Simulation summary

crystal, space group, functional, bulk modulus B0 [GPa], experimental value
high-pressure clinoenstatite (magnesium metasilicate), C2/c, r2SCAN meta-GGA, 121, "bulk modulus 104 GPa (clinoenstatite HP-C2/c, high-pressure phase)"